Computed values

[r2SCAN+SOC] Ru5 Ta1 in P4/mmm, No. 123: unit cell volume (6 atoms) = 85.77 Å³, volume per atom = 14.29 Å³
[r2SCAN+rVV10] Al1 Nb4 Te8 in R3m, No. 160: unit cell volume (hexagonal axes, Z = 3) = 1057 Å³, volume per atom = 27.10 Å³
[DFT (PBE)] C12 Co5 Y8 in C2/m, No. 12: unit cell volume (Z = 2) = 702.5 Å³, volume per atom = 14.05 Å³
[r2SCAN meta-GGA] LiTi2Pt3As3 in P3m1: unit cell volume (Z = 1) = 158.2 Å³, volume per atom = 17.58 Å³
[GFN1-xTB (tight binding)] Pd7 Ta1 in I4/mmm, No. 139: unit cell volume (Z = 2) = 242.8 Å³
[rSCAN] Ag1 Ga2 Li1 S4 in I-4, No. 82: unit cell volume = 334.4 Å³, number of atoms in the cell = 16
[PBE+U] Ga12 Gd4 Mg1 in Im-3m, No. 229: unit cell volume = 687.1 Å³, number of atoms in the cell = 34, volume per atom = 20.21 Å³
[MACE-MPA-0 (machine-learned potential)] RhNi3Cu3Al in R3m: unit cell volume (hexagonal axes, 24 atoms) = 290.0 Å³
[PET-OMat-S+D3(BJ) (machine-learned potential)] ordered Ga0.5Al0.5Sb in C2, No. 5: unit cell volume (8 atoms) = 231.9 Å³, volume per atom = 28.99 Å³
[r2SCAN+U] Co1 O2 in Cmcm, No. 63: unit cell volume = 251.5 Å³, number of atoms in the cell = 24
[r2SCAN meta-GGA] N2 Nb1 Ta1 in P3m1, No. 156: unit cell volume = 156.4 Å³, number of formula units Z = 3
[HSE06+D3] S8 Ti3 Zr1 in C2/m, No. 12: unit cell volume = 502.4 Å³, number of formula units Z = 2, volume per atom = 20.93 Å³
[r2SCAN meta-GGA] Cd2 Ir3 Ni3 in Pmmm, No. 47: unit cell volume = 112.8 Å³, number of formula units Z = 1, volume per atom = 14.10 Å³
[mBEEF] Ag3 S2 Te2 V1 in Cmm2, No. 35: unit cell volume = 470.3 Å³, number of atoms in the cell = 16
[HSE06 hybrid DFT] B3 In1 P3 Sb1 in P3m1, No. 156: unit cell volume (8 atoms) = 128.9 Å³
[r2SCAN meta-GGA] Mg6 O7 Zn1 in R-3m, No. 166: unit cell volume (hexagonal axes) = 391.0 Å³, number of atoms in the cell = 42
[r2SCAN meta-GGA] Rb2Cd2TeO6 in C2/m: unit cell volume (Z = 2) = 367.4 Å³
[GFN1-xTB (tight binding)] Pt7 Sb1 in Fm-3m, No. 225: unit cell volume = 507.1 Å³, number of atoms in the cell = 32
[DFT (PBEsol)] Cd1 Cu4 S8 Sn2 Zn1 in P-42m, No. 111: unit cell volume = 321.3 Å³, number of formula units Z = 1
[DFT (PBEsol)] C1 N1 Ta2 W2 in P2/m, No. 10: unit cell volume (6 atoms) = 76.59 Å³, volume per atom = 12.77 Å³
[r2SCAN+rVV10] As1 Ga3 In1 Sb3 in Amm2, No. 38: unit cell volume = 456.3 Å³, number of atoms in the cell = 16
[r2SCAN+rVV10] ordered In0.75Ga0.25Bi in P-43m, No. 215: unit cell volume (8 atoms) = 258.7 Å³
[r2SCAN+U] Ag1 Cr1 F5 in C2/c, No. 15: unit cell volume = 392.0 Å³, number of formula units Z = 4
[DFT (PBEsol)] orthorhombic InS: unit cell volume = 184.8 Å³, number of formula units Z = 4